Within r²SCAN, monoclinic Li2SnO3 (C2/c) is found to have an average on-site force constant of Li of 43 N/m, an average on-site force constant of Sn of 470 N/m and an average on-site force constant of O of 191 N/m. Within r²SCAN, 4H-SiC with a Ti0.8Nb0.2O2.1 overlayer (remark: a learned potential made the glass) is found to have a density ρ of the insulating film of 3.52 g/cm3 and a high-frequency dielectric constant of the insulator of 4.63. Cs2CoPd2Se4 (Fmmm) was studied in r²SCAN+rVV10, where its Cs-site Vzz equals -5.90 ×10²¹ V/m², its asymmetry parameter η of the Cs EFG tensor equals 0.33, its magnitude of the Cs quadrupole coupling constant equals 0.490 MHz, its Cs NQR frequency ν_NQR (highest line) equals 0.104 MHz, its Co-site Vzz equals 11.3 ×10²¹ V/m² and its asymmetry parameter η of the Co EFG tensor equals 0.67. Pd2PtCd (Cmmm) was studied in r²SCAN, where its volume-normalised absorption cross-section of a small spherical particle in water over 400–700 nm equals 20 μm²/μm³ and its volume-normalised absorption cross-section of a small spherical particle in water over 700–1350 nm equals 3.9 μm²/μm³. Within HSE06, cesium diiodobromide (CsI2Br) (Pnma) is found to have a high-frequency dielectric constant ε∞ of 3.98, an optical refractive index of 1.99, an optical anisotropy Δn of 0.541, a reflectance in the transparent region below the gap of 0.110 and an electronic polarizability αe of 20.2 Å³ per formula unit. Within r²SCAN+rVV10, 1L-PtTe2/WSi2 (110) is found to have a rigid work of separation of 1.389 J m-2, an out-of-plane spacing between the 2D layer and the electrode of 2.631 Å and a contact work function of 4.263 eV. Within HSE06, In2GeS (I-42d) is found to have a volume per atom of 28 Å^3/atom. Within r²SCAN, MnRh4Al5 (P4/mmm) is found to have a net magnetic moment μ of 0.3 Bohr magnetons per atom. Fr2TlScCl6 (Fm-3m) was studied in r²SCAN+rVV10, where its me* (DOS) equals 10 m_e, its effective density of states in the conduction band at 300 K equals 8.3e+20 per cm³, its energy separation to the next conduction band equals 0.00 eV, its effective mass of holes equals 0.81 m_e, its mdh* equals 1.9 m_e and its effective valence band density of states (300 K) equals 6.5e+19 per cm³. Within r²SCAN, Ba2MgPt4Sn3 (P-4m2) is found to have a width of the hyperbolic frequency range of 0.00 eV and an average interband ε₂ between 800 and 2500 nm of 31. Within r²SCAN+rVV10, P63/mmc Tc(10-10) on Cmc21 MoP2(010) is found to have an interface separation energy of 3.61 J m-2, a shortest film–substrate distance of 2.25 Å and a contact potential difference Φ(Tc) − Φ(MoP2) of -0.33 eV. sodium beryllium borate fluoride (NaBe2(BO3)F2) (C2) was studied in HSE06, where its computed E_gap equals 8.0 eV. LiInCr4S8 (F-43m) was studied in HSE06, where its computed E_gap equals 1.7 eV. Zn2V3MnO8 (R-3m) (biaxial ε∥ = +1.5%, (0001) plane) was studied in PBEsol, where its density of electronic states g(E) within roughly 0.4 eV on either side of the Fermi level equals 0.627 states/eV per atom, its spin polarisation in the vicinity of the Fermi level equals 74.12 %, its largest on-site spin moment equals 3.832 μ_B, its strain energy equals 3.743 meV atom⁻¹ and its direction-averaged in-plane stress σip (positive for tension) equals 3.792 GPa. Within CAM-B3LYP, ScGe2NbO8 (I-4) is found to have a C33 of 295.4 GPa, a C44 of 69.83 GPa, a Poisson's ratio (Hill) of 0.316, a polycrystalline P-wave velocity of 7.910 km s⁻¹, a transverse acoustic velocity vT in polycrystalline form of 4.103 km s⁻¹ and a θD from the mean sound velocity of 635.0 K. Within r²SCAN+rVV10, Sr3CrP3 (Cmce) is found to have a Cr-site Vzz of 0.56 ×10²¹ V/m², an asymmetry parameter η of the Cr EFG tensor of 0.86, a magnitude of the Cr quadrupole coupling constant of 2.04 MHz and a Cr NQR frequency ν_NQR (highest line) of 1.14 MHz. Within r²SCAN, Fe4Ni2GaPb (P-4m2) is found to have a computed E_gap of 0.0 eV. Within r²SCAN+rVV10, Bi3In3S8 (R-3m) is found to have a Bi-site Vzz of -19.9 ×10²¹ V/m², an asymmetry parameter η of the Bi EFG tensor of 0.18, a magnitude of the Bi quadrupole coupling constant of 203 MHz and a Bi NQR frequency ν_NQR (highest line) of 33.8 MHz. Within HSE06, Ca(Si) in non-crystalline N57.14Si42.86 (remark: this method missed its lab check in oxides; a learned potential made the glass) is found to have a σ[ε_vert(-1→-2) − E_VBM] over sites of 0.46 eV. Within rVV10, YAt3 (Cmcm) is found to have a volume per atom of 40 Å^3/atom. sodium yttrium borohydride (NaY(BH4)4) (C2221) was studied in r²SCAN, where its conduction-band Fröhlich electron–phonon coupling constant equals 7.11 and its mean longitudinal optical phonon energy equals 26 meV. Within r²SCAN, Sr4PtZn3 (Pmm2) is found to have a N(EF) of 0.67 per eV per atom. TlHgRuCl6 (C2) was studied in r²SCAN+rVV10 shifted to the HSE06 gap, where its refractive index at 20° from [001] at a wavelength of 589 nm equals 1.75, its b-axis refractive index at 589 nm equals 1.97 and its n(589 nm) at 45° from the a axis equals 2.03. Within r²SCAN, Ir5CuGa4 (P4/mmm) is found to have a real part of the relative permittivity at 633 nm of 0.88 and an Im(ε) at 633 nm of 18. skutterudite iridium triantimonide was studied in HSE06, where its Debye temperature TD equals 316 K. Experiment gives it a Debye temperature of 303 K (skutterudite). Li(i) in Ag3PSe4 (Pmn21) (in the growth environment that most promotes this defect) was studied in r²SCAN with HSE06 band edges (remark: further charges may be stable), where its formation energy at the VBM for charge state +1 equals 0.13 eV. amorphous Si35Sr24Ti22Al19 oxide was studied in r²SCAN+rVV10 (remark: a learned potential made the glass), where its harmonic lattice specific heat CV at 500 K equals 0.761 J/(g K) and its harmonic lattice specific heat CV at 600 K equals 0.798 J/(g K). CaIrCu (Imma) was studied in r²SCAN, where its volume dependence of the magnetic moment, ∂ln m/∂ln V equals 3.42 and its bulk modulus (K) equals 119 GPa. Within PBEsol, TlCuO (P21/m) is found to have a density of electronic states g(E) within roughly 0.4 eV on either side of the Fermi level of 0.168 states/eV per atom. the Cu(Y) alloy at 600 K was studied in r²SCAN, where its Gibbs energy of GB segregation equals -1.43 eV, its most negative segregation energy equals -1.65 eV and its change in crystal volume due to one solute atom equals 16.6 Å3. Within r²SCAN+rVV10 and r²SCAN, Ga4AlSb5 (R3m) is found to have a maximum thickness-shear electromechanical coupling coefficient k² of 0.6 %, a maximum effective transverse piezoelectric coefficient e31,f of 0.19 C/m² and a largest energy harvesting figure of merit e31,f²/ε of 0.3 GPa. Hole carriers in SrCaSb (I4/mmm) was studied in HSE06 with spin–orbit coupling, where its Seebeck coefficient at 300 K and a carrier concentration of 1e+18 cm⁻³ equals 660 μV/K, its Seebeck coefficient at 300 K and a carrier concentration of 1e+19 cm⁻³ equals 462 μV/K, its Seebeck coefficient at 300 K and a carrier concentration of 1e+20 cm⁻³ equals 266 μV/K and its Seebeck coefficient at 300 K and a carrier concentration of 1e+21 cm⁻³ equals 79 μV/K.